DFT results

tetragonal CuPt2Pd (P4/mmm) by r2SCAN -> plasma frequency 6.74 eV, rms Fermi velocity 4.19 ×10⁵ m/s, resistivity times mean free path 5.66 ×10⁻¹⁶ Ω m², lowest plasma frequency 5.95 eV, highest plasma frequency 7.10 eV, resistivity times mean free path along best axis 5.16 ×10⁻¹⁶ Ω m²
orthorhombic Zn2Pd4Ca (Fmmm) by r2SCAN -> plasma frequency 4.77 eV, rms Fermi velocity 7.33 ×10⁵ m/s, resistivity times mean free path 16.3 ×10⁻¹⁶ Ω m², lowest plasma frequency 4.04 eV, highest plasma frequency 5.72 eV, resistivity times mean free path along best axis 12.4 ×10⁻¹⁶ Ω m²
hexagonal Cu9Mn3Sm2P7 (P-6) by r2SCAN -> plasma frequency 1.11 eV, rms Fermi velocity 2.81 ×10⁵ m/s, resistivity times mean free path 118 ×10⁻¹⁶ Ω m², lowest plasma frequency 0.87 eV, highest plasma frequency 1.47 eV, resistivity times mean free path along best axis 68.7 ×10⁻¹⁶ Ω m²
cubic Ir4ScY (F-43m) by r2SCAN -> plasma frequency 2.63 eV, rms Fermi velocity 2.75 ×10⁵ m/s, resistivity times mean free path 22.1 ×10⁻¹⁶ Ω m²
tetragonal CuNbTi2 (P4/mmm) by r2SCAN -> plasma frequency 4.01 eV, rms Fermi velocity 3.09 ×10⁵ m/s, resistivity times mean free path 10.1 ×10⁻¹⁶ Ω m², lowest plasma frequency 3.47 eV, highest plasma frequency 4.26 eV, resistivity times mean free path along best axis 9.00 ×10⁻¹⁶ Ω m²
rhombohedral PuNp3Na3S8 (R-3m) by r2SCAN -> plasma frequency 0.96 eV, rms Fermi velocity 1.22 ×10⁵ m/s, resistivity times mean free path 77.1 ×10⁻¹⁶ Ω m², lowest plasma frequency 0.18 eV, highest plasma frequency 1.16 eV, resistivity times mean free path along best axis 52.4 ×10⁻¹⁶ Ω m²
orthorhombic IrNi6W (Fmmm) by r2SCAN -> plasma frequency 3.12 eV, rms Fermi velocity 2.18 ×10⁵ m/s, resistivity times mean free path 12.3 ×10⁻¹⁶ Ω m², lowest plasma frequency 2.77 eV, highest plasma frequency 3.38 eV, resistivity times mean free path along best axis 10.4 ×10⁻¹⁶ Ω m²
orthorhombic TaCuTe3 (Pnma) by r²SCAN+rVV10 -> plasma frequency 1.09 eV, rms Fermi velocity 3.08 ×10⁵ m/s, resistivity times mean free path 143 ×10⁻¹⁶ Ω m², lowest plasma frequency 0.34 eV, highest plasma frequency 1.76 eV, resistivity times mean free path along best axis 61.2 ×10⁻¹⁶ Ω m²
tetragonal Al2NbTi5 (I4/mmm) by r2SCAN -> plasma frequency 3.11 eV, rms Fermi velocity 3.07 ×10⁵ m/s, resistivity times mean free path 16.3 ×10⁻¹⁶ Ω m², lowest plasma frequency 1.64 eV, highest plasma frequency 3.63 eV, resistivity times mean free path along best axis 12.2 ×10⁻¹⁶ Ω m²
CaLa12Ni6 (Im-3) by r2SCAN -> plasma frequency 2.11 eV, rms Fermi velocity 1.92 ×10⁵ m/s, resistivity times mean free path 23.5 ×10⁻¹⁶ Ω m², spin polarisation of current -10 %
orthorhombic Al5Ag3La2 (Ibam) by r2SCAN -> plasma frequency 3.67 eV, rms Fermi velocity 4.78 ×10⁵ m/s, resistivity times mean free path 19.2 ×10⁻¹⁶ Ω m², lowest plasma frequency 3.33 eV, highest plasma frequency 3.93 eV, resistivity times mean free path along best axis 17.8 ×10⁻¹⁶ Ω m²
monoclinic Ag2Pd3Se2 (C2/m) by r2SCAN -> plasma frequency 3.13 eV, rms Fermi velocity 4.14 ×10⁵ m/s, resistivity times mean free path 22.4 ×10⁻¹⁶ Ω m², lowest plasma frequency 2.42 eV, highest plasma frequency 3.57 eV, resistivity times mean free path along best axis 17.4 ×10⁻¹⁶ Ω m²